Calculated properties

With r²SCAN+rVV10, we obtain for molybdenum diselenide (0001) with an erbium oxyselenide (0001) overlayer a work of separation of 0.38 J/m², a shortest distance across of 3.09 Å and an interface dipole of 0.05 eV.

With r2SCAN, we obtain for BaNiAl<sub>4</sub> [Pmma, orthorhombic] a plasma frequency of 3.13 eV, a rms Fermi velocity of 5.11 ×10⁵ m/s, a resistivity times mean free path of 27.2 ×10⁻¹⁶ Ω m², a lowest plasma frequency of 3.00 eV, a highest plasma frequency of 3.20 eV and a resistivity times mean free path along best axis of 24.9 ×10⁻¹⁶ Ω m².

Calculations on Hf<sub>4</sub>GaGe [P4/mcc, tetragonal] with r2SCAN yield a shear modulus of 88 GPa and a Young's modulus of 216 GPa.

Calculations on Ta3Mo(PO4)6 [R3] with r²SCAN+U yield an electrons per atom (filled shells, O 2p) of 5.0 and a band centre from the valence band top (filled shells, O 2p) of -4.70 eV.

With r2SCAN, we obtain for Hf2FePdBi2 [I-42d] an electron density of states mass of 0.37 m_e, an effective density of conduction states at 300 K of 5.6e+18 per cm³, a distance to the next conduction band of 0.16 eV, a hole mass of 1.6 m_e, a hole density of states mass of 3.2 m_e and an effective density of valence states at 300 K of 1.4e+20 per cm³.

Calculations on Hf<sub>6</sub>TaSn [Pm-3, cubic] with r2SCAN yield a unscreened plasma energy of free electrons of 3.26 eV, a lowest plasmon of 18.13 eV, a plasmonic quality −ε1/ε2 at 633 nm of 0.34, a sunlight absorbed by an opaque piece of 38 %, a daylight through a 10 nm film of 27 % and a mean interband ε2 from 800 to 2500 nm of 49.

Calculations on K<sub>3</sub>Ca<sub>2</sub>UO<sub>6</sub> [C2/m, monoclinic] with HSE06 yield a calculated least direct gap of 4.03 eV.

With r2SCAN, we obtain for Y4Ag2GaAl [R-3m] a unscreened plasma energy of free electrons of 2.78 eV, a lowest plasmon of 5.11 eV, a plasmonic quality −ε1/ε2 at 633 nm of 0.07, a sunlight absorbed by an opaque piece of 48 %, a daylight through a 10 nm film of 30 % and a width of hyperbolic range of 0.00 eV.

Calculations on BaAg<sub>2</sub>SiSeS<sub>3</sub> [P1, triclinic] with HSE06 yield a calculated least direct gap of 2.07 eV and a calculated band gap with spin-orbit coupling of 1.79 eV.

Calculations on MgSn<sub>2</sub>S<sub>3</sub> [P-3m1, trigonal] with PBEsol (remark: without LO-TO splitting) yield a top optical phonon of 272 cm-1.

Calculations on AgSbTeO<sub>6</sub> [P-31c, trigonal] (temperature: 300 K) with r2SCAN yield a median speed (heat carriers along the best direction) of 2.0 km/s and a median lifetime (heat carriers along the best direction) of 3.2 ps.

With r²SCAN with HSE06 band edges, we obtain for hafnium on a H-terminated diamond(001) substrate (remark: this method failed its lab check) an electron barrier of 4.28 eV and a hole barrier of 1.02 eV.

With r2SCAN, we obtain for Mg<sub>5</sub>Pt<sub>4</sub>In [P4/mmm, tetragonal] a states at Fermi level with spin-orbit coupling of 0.22 per eV per atom.

With r2SCAN, we obtain for Ca<sub>3</sub>GaAlSn<sub>2</sub> [Imm2, orthorhombic] an elastic constant (C11) of 112 GPa, an elastic constant (C12) of 17.6 GPa, an elastic constant (C13) of 26.4 GPa, an elastic constant (C22) of 72.5 GPa, an elastic constant (C23) of 19.5 GPa and an elastic constant (C33) of 103 GPa.

With r2SCAN, we obtain for Nb<sub>2</sub>VS<sub>4</sub> [C2/m, monoclinic] a resistivity times mean free path along worst axis of 147 ×10⁻¹⁶ Ω m².

With r2SCAN, we obtain for KVP2S7 [C2] a vibrational free energy (50 K) of 46 meV/atom, a vibrational free energy (100 K) of 42 meV/atom, a vibrational free energy (200 K) of 25 meV/atom, a vibrational free energy (298 K) of -1 meV/atom, a vibrational free energy (600 K) of -121 meV/atom and a vibrational free energy (1000 K) of -337 meV/atom.

Calculations on beta-GaS [P63/mmc] (started as P63/mmc) with r²SCAN+D3(BJ) yield an energy relative to the R-3m structure of -4.68 meV/atom.

Calculations on Li<sub>4</sub>GaF<sub>7</sub> [F-43m, cubic] with r2SCAN yield a volume of 11.5 Å³/atom.

With r²SCAN+D3(BJ), we obtain for TeAsCl [P3m1] an energy of formation of -0.39 eV/atom.

With HSE06, we obtain for a substitutional C impurity at the Al site complexed with a substitutional Hf impurity at the Al site (C<sub>Al</sub>–Hf<sub>Al</sub>) in sapphire (Al<sub>2</sub>O<sub>3</sub>) (remark: C_Al–Hf_Al(-3) has rearranged away from the named sites; the host may rearrange around C_Al–Hf_Al(-3)) a net spin moment (charge -3) of 1 μB.

With HSE06 + spin-orbit coupling, we obtain for positive charge carriers (holes) in BaGaAlO<sub>4</sub> [C2, monoclinic] a Seebeck coefficient at 600 K (doping 1e+18 per cm³) of 755 μV/K, a Seebeck coefficient at 600 K (doping 1e+19 per cm³) of 557 μV/K, a Seebeck coefficient at 600 K (doping 1e+20 per cm³) of 360 μV/K and a Seebeck coefficient at 600 K (doping 1e+21 per cm³) of 172 μV/K.

Calculations on Ag<sub>5</sub>Au<sub>4</sub>Al<sub>2</sub> [P2/m, monoclinic] with r2SCAN yield a plasma frequency of 5.73 eV, a rms Fermi velocity of 9.25 ×10⁵ m/s, a resistivity times mean free path of 15.0 ×10⁻¹⁶ Ω m², a lowest plasma frequency of 5.23 eV, a highest plasma frequency of 6.13 eV and a resistivity times mean free path along best axis of 12.5 ×10⁻¹⁶ Ω m².

With HSE06, we obtain for MoWCoNi [P4/nmm] (1 + 1 superlattice) a net moment of 0.25 μB/atom.

Calculations on PbZnCoF<sub>6</sub> [P-31c, trigonal] with r²SCAN+U yield an effective density of valence states at 300 K of 1.9e+20 per cm³, a distance to the next valence band of its spin of 0.01 eV and a distance to the valence top of the other spin of 0.52 eV.

Calculations on Co<sub>2</sub>TaAl [P4/mmm, tetragonal] with r2SCAN yield a states at the Fermi level per eV per atom of its element (Co 3d) of 0.25, a states at the Fermi level per eV per atom of its element (Ta 5d) of 0.63 and a states at the Fermi level per eV per atom of its element (Al 3p) of 0.17.

With HSE06, we obtain for Cs<sub>2</sub>Cd<sub>2</sub>SSe<sub>2</sub> [C2/m, monoclinic] a calculated smallest direct gap of 2.313 eV.

Calculations on FeCoB<sub>2</sub> [Pmc2<sub>1</sub>, orthorhombic] with r2SCAN yield an electrons per atom (filled shells, Fe 3d) of 6.8, a band centre from the Fermi level (filled shells, Fe 3d) of -2.82 eV, an electrons per atom (filled shells, Co 3d) of 7.8, a band centre from the Fermi level (filled shells, Co 3d) of -2.34 eV, an electrons per atom (filled shells, B 2p) of 2.7 and a band centre from the Fermi level (filled shells, B 2p) of -5.71 eV.

Calculations on a substitutional P impurity at the Si site (P<sub>Si</sub>) in olivine Mg<sub>2</sub>SiO<sub>4</sub> (at the allowed chemical potentials that minimize its formation energy) with r²SCAN with HSE06 band edges yield a formation energy with Fermi level in mid gap of -0.41 eV.

Calculations on K3LaY2Se6 [C2/m] with r²SCAN+rVV10 yield a volume of 29.6 Å³/atom.

Calculations on C<sub>16</sub>H<sub>16</sub>N<sub>4</sub>O<sub>6</sub>S<sub>2</sub> [P-1, triclinic] with r²SCAN+rVV10 yield an electron mass (at 2° from b) of 2.1 m_e and an electron mass (at 4° from a) of 12 m_e.

Calculations on CaCu<sub>8</sub>Zn<sub>3</sub> [P3m1, trigonal] with r2SCAN yield an interband ε2 (0.5 eV) of 152, an interband ε2 (0.75 eV) of 101, an interband ε2 (1 eV) of 56, an interband ε2 (1.25 eV) of 27, an interband ε2 (1.5 eV) of 16 and an interband ε2 (2 eV) of 11.

Calculations on Ca<sub>3</sub>CdO<sub>4</sub> [Pmmm, orthorhombic] with HSE06 yield an onset of strong absorption (10 per μm) of 5.069 eV, a reflectance at 589 nm of 9.455 %, a refractive index at 589 nm of 1.888, an extinction coefficient at 589 nm of 0.000, a refractive index at 193 nm of 2.192 and an extinction coefficient at 193 nm of 0.379.